DFT results

* tetragonal Pd12VY3 (P4/mmm): r2SCAN meta-GGA net magnetization 0.00 μ_B/atom
* tetragonal CeMgSn2 (I-42m): r2SCAN meta-GGA net magnetization 0.25 μ_B/atom
* orthorhombic As2Te3 (Pnma): r2SCAN+rVV10 net magnetization 0.00 μ_B/atom
* Ti3FeRh4 (C2/m): r2SCAN meta-GGA net magnetization 0.40 μ_B/atom
* monoclinic IrNa3O8Pd3 (C2/m): r2SCAN meta-GGA net magnetization 0.00 μ_B/atom
* Co3Fe2, slab cut parallel to the (0001) plane, ~10 Å slab cut parallel to {111} of the cubic parent structure, with Mn occupying the outermost Fe sites: DFT (PBEsol) (remark: doubtful) net magnetization 0.40 μ_B/atom
* Pt3SnO8 (Pm): r2SCAN meta-GGA net magnetization 0.00 μ_B/atom
* tetragonal CLaNNi (P4/nmm): r2SCAN meta-GGA net magnetization 0.00 μ_B/atom
* triclinic AlCa3Fe3NaO24Si8 (P1): r2SCAN+U (remark: the magnetic order is undecided) net magnetization 0.10 μ_B/atom
* trigonal FK2O2Ru (P-3m1): BEEF-vdW net magnetization 0.16 μ_B/atom
* rhombohedral GaO2Y (R-3m): r2SCAN meta-GGA net magnetization 0.00 μ_B/atom
* monoclinic CuGaTe3Zn (Cm): r2SCAN+rVV10 net magnetization 0.00 μ_B/atom
* Ni5RhGa2 (Pbam): r2SCAN meta-GGA net magnetization 0.30 μ_B/atom
* BaLa2Cr2O7 (I4/mmm): r2SCAN+U net magnetization 0.00 μ_B/atom
* monoclinic AgCdInSe3 (Cc): r2SCAN+rVV10 net magnetization 0.00 μ_B/atom
* orthorhombic MnTiV2 (Immm), (100) face, film 5.8 angstroms in thickness: BEEF-vdW net magnetization 0.60 μ_B/atom
* trigonal Co8Nb3Zn (P3m1): DFT (PBEsol) net magnetization 0.22 μ_B/atom
* tetragonal Fe5Ga2Sb2 (P4_2/m): r2SCAN meta-GGA net magnetization 1.38 μ_B/atom
* monoclinic AlO5Ti2 (C2/m): r2SCAN meta-GGA (remark: the magnetic order is undecided) net magnetization 0.12 μ_B/atom
* tetragonal ClEuH (P4/nmm): r2SCAN meta-GGA net magnetization 2.33 μ_B/atom
* rhombohedral Cl6MnTi (R-3): optB86b-vdW+SOC net magnetization 0.62 μ_B/atom
* rhombohedral AsO12Sc6 (R-3): r2SCAN meta-GGA net magnetization 0.05 μ_B/atom
* tetragonal CoIr8 (I4/mmm): r2SCAN meta-GGA net magnetization 0.00 μ_B/atom
* monoclinic CsMgO4SnTl (P2_1): HSE06 hybrid DFT net magnetization 0.00 μ_B/atom
* monoclinic FeGaY (C2/m): r2SCAN meta-GGA net magnetization 0.60 μ_B/atom
* cubic Cr6N2PdPt (Fm-3m), [001]–[110] shear strain: +2.25%: HSE12s net magnetization 2.22 μ_B/atom
* tetragonal Al4Co3Zn (P4/mmm): r2SCAN meta-GGA net magnetization 0.00 μ_B/atom
* Sr2Rh2Co (Immm): DFT-LDA net magnetization 0.38 μ_B/atom
* orthorhombic Co3Ni3Pt2 (Pmmm): DFT (PBEsol) net magnetization 1.03 μ_B/atom
* tetragonal Ru3Ta2Zr (P4/mmm): r2SCAN meta-GGA net magnetization 0.00 μ_B/atom
* rhombohedral InSb5Sn4 (R3m): r2SCAN+rVV10 net magnetization 0.00 μ_B/atom
* monoclinic Ni2Pt (Pm): r2SCAN meta-GGA net magnetization 0.67 μ_B/atom